- trigonal In5GaSbAs5 (space group P3m1, no. 156): optB88-vdW unit cell volume 360.5 Å³, number of formula units Z 1
- YTi7Si8O28 (space group C2): DFT-HSE06 cell volume 984.7 Å³, number of atoms in the cell 88
- trigonal InSb2 (space group P-3m1, no. 164): PBEsol+D3 cell volume V 81.99 Å³, number of formula units Z 1, volume per atom 27.33 Å³
- orthorhombic YGa (space group Cmcm, no. 63): DFT-r2SCAN cell volume V 191.3 Å³, number of formula units Z 4, volume per atom 23.91 Å³